Xe (space group Fm-3m, #225) / r2SCAN+D3(BJ) / volume of the unit cell: 244.9 Å³ / number of atoms in the cell: 4 / volume per atom: 61.23 Å³
Ba15SrThSn15O48 (space group P1) / B3LYP / volume of the unit cell: 1179 Å³ / number of atoms in the cell: 80